* Sc6SiP2Se3 (C2/m): r2SCAN meta-GGA colour parameter L* 66, CIELAB a* (+ red, − green) 1, CIELAB b* (+ yellow, − blue) 4, CIELAB chroma C* 4
* Sr₂PtGa₃ (P6̄m2): r2SCAN meta-GGA colour parameter L* 78, CIELAB a* (+ red, − green) -8, CIELAB b* (+ yellow, − blue) 4, CIELAB chroma C* 9
* Zr₂Ir₂Sn (P4/mbm): r2SCAN meta-GGA colour parameter L* 77, CIELAB a* (+ red, − green) 0.00, CIELAB b* (+ yellow, − blue) 2, CIELAB chroma C* 2
* Nb3PSe3 (P63/m): r2SCAN meta-GGA colour parameter L* 69, CIELAB a* (+ red, − green) 0.00, CIELAB b* (+ yellow, − blue) 2, CIELAB chroma C* 2
* YSnGe (Cmcm): r2SCAN meta-GGA colour parameter L* 76, CIELAB a* (+ red, − green) 2, CIELAB b* (+ yellow, − blue) 3, CIELAB chroma C* 3
* LaAs (Pm-3m): r2SCAN+rVV10 colour parameter L* 70, CIELAB a* (+ red, − green) -3, CIELAB b* (+ yellow, − blue) -12, CIELAB chroma C* 12
* Ni₃AuN (Pm3̄m): r2SCAN meta-GGA colour parameter L* 68, CIELAB b* (+ yellow, − blue) 1, CIELAB chroma C* 2
* Rb₂Sc₂Sb₂S (I4/mmm): r2SCAN+rVV10 colour parameter L* 65, CIELAB a* (+ red, − green) -4, CIELAB b* (+ yellow, − blue) -5, CIELAB chroma C* 6
* BaMgRuP (P4/nmm): r2SCAN+rVV10 colour parameter L* 71, CIELAB a* (+ red, − green) 6, CIELAB b* (+ yellow, − blue) 7, CIELAB chroma C* 9
* YAu₃Al₃ (P2₁/m): r2SCAN meta-GGA colour parameter L* 77, CIELAB a* (+ red, − green) 0.00, CIELAB b* (+ yellow, − blue) -2, CIELAB chroma C* 2
* HfNbCN (R3m): r2SCAN meta-GGA colour parameter L* 83, CIELAB a* (+ red, − green) -1, CIELAB b* (+ yellow, − blue) 34, CIELAB chroma C* 34
* DyFe4Al8 (I4/mmm): r2SCAN meta-GGA colour parameter L* 75, CIELAB a* (+ red, − green) 4, CIELAB b* (+ yellow, − blue) 1, CIELAB chroma C* 4